tetragonal LiBa2GaP2Se in I-4m2, #119, gap: G0W0, wavelength: 248, period: 100, width: 30, height: 150 by r2SCAN with the gap of G₀W₀@r2SCAN, with independent particles -> real part of the film's complex refractive index at 248 nm 2.96, k_film(248 nm) 1.83